Within r2SCAN, Ba2Ga2Ge2P (C2/m, No. 12) is found to have a volume of 25.6 Å³ per atom.

Sr3PbO4 (Amm2) (+4.5% biaxial strain in the (100) plane) was studied in r2SCAN, where its volume equals 18.6 Å³ per atom.

Within rVV10, Bi4SeTe5 (R-3m) is found to have a volume of 35.0 Å³ per atom.

ordered Sn0.375Ge0.3125Si0.3125 (P3m1, No. 156) (under biaxial strain of +1% in the (0001) plane) was studied in GFN1-xTB (tight binding), where its volume equals 26.7 Å³ per atom.

Within r2SCAN, OsSbP (Pmn21) is found to have a volume of 18.1 Å³ per atom.

Within PET-MAD-S 1.6 (machine-learned potential), K2NaLiSe2 (P-4m2) is found to have a volume of 26.8 Å³ per atom.

AuIn4Sr (Cmcm, No. 63) was studied in r2SCAN, where its volume equals 25.6 Å³ per atom.

Within MACE-MPA-0+D3(BJ) (machine-learned potential), In2GaAlP4 (Cm) is found to have a volume of 23.0 Å³ per atom.

Ba2CaAl (P4mm) was studied in HSE06, where its volume equals 44.9 Å³ per atom.

Br8Fe2Pd (C2/m, No. 12) was studied in r2SCAN+U+rVV10, where its volume equals 30.7 Å³ per atom.

F7ScSr2 (P2_1/c, No. 14) was studied in r2SCAN, where its volume equals 13.6 Å³ per atom.

YZrAu2 (Amm2) was studied in r2SCAN, where its volume equals 22.0 Å³ per atom.

Within r2SCAN, Co2Pd9Cu (P4/mmm) is found to have a volume of 14.2 Å³ per atom.

Within r2SCAN+rVV10, BaO3Sc (Pm-3m, No. 221) is found to have a volume of 14.4 Å³ per atom.

Sn5C3Ge2 (I-4m2) was studied in WC, where its volume equals 21.0 Å³ per atom.

lanthanum yttriate (R-3, No. 148) (ordered, space group R-3, 61% unlike pairs) was studied in HSE06, where its volume equals 15.9 Å³ per atom.